At the DFT (r2SCAN) level, Mn3CoSi4 in R3 shows a ratio of the two largest principal plasma energies (smaller/larger) of 1, a solar absorptance of a flat surface of 51 %, a luminous transmittance in daylight (10 nm film) of 25 %, a plasmonic FOM (−Re ε/Im ε) at 633 nm of 0.00, a power reflection coefficient at 633 nm of 47 % and a reflectivity difference ΔR between polarisations at λ = 633 nm of 3 points. According to DFT (r2SCAN), LuSe2 in P4/nmm has a ratio of the two largest principal plasma energies (smaller/larger) of 1, a solar absorptance of a flat surface of 46 %, a plasmonic FOM (−Re ε/Im ε) at 1064 nm of 6.11, a power reflection coefficient at 1064 nm of 72 % and a reflectivity difference ΔR between polarisations at λ = 1064 nm of 69 points. At the r2SCAN+rVV10 level, Ti3Mo2 in I4/mmm shows a ratio of the two largest principal plasma energies (smaller/larger) of 1, a solar absorptance of a flat surface of 36 %, a luminous transmittance in daylight (10 nm film) of 20 %, a plasmonic FOM (−Re ε/Im ε) at 633 nm of 0.10, a power reflection coefficient at 633 nm of 59 % and a reflectivity difference ΔR between polarisations at λ = 633 nm of 6 points. According to DFT (r2SCAN), Th6IrS4 in Cmcm has a ratio of the two largest principal plasma energies (smaller/larger) of 0.76, a solar absorptance of a flat surface of 38 %, a luminous transmittance in daylight (10 nm film) of 42 %, a plasmonic FOM (−Re ε/Im ε) at 633 nm of 0.78, a power reflection coefficient at 633 nm of 64 % and a reflectivity difference ΔR between polarisations at λ = 633 nm of 8 points. At the DFT (r2SCAN) level, rock salt TbSb shows a ratio of the two largest principal plasma energies (smaller/larger) of 1, a solar absorptance of a flat surface of 60 %, a luminous transmittance in daylight (10 nm film) of 36 %, a plasmonic FOM (−Re ε/Im ε) at 633 nm of 0.00, a power reflection coefficient at 633 nm of 39 % and a reflectivity difference ΔR between polarisations at λ = 633 nm of 0 points. According to DFT (r2SCAN), BaPd4Ga6 in P-6m2 has a ratio of the two largest principal plasma energies (smaller/larger) of 0.61, a solar absorptance of a flat surface of 30 %, a luminous transmittance in daylight (10 nm film) of 30 %, a plasmonic FOM (−Re ε/Im ε) at 633 nm of 0.88, a power reflection coefficient at 633 nm of 71 % and a reflectivity difference ΔR between polarisations at λ = 633 nm of 9 points.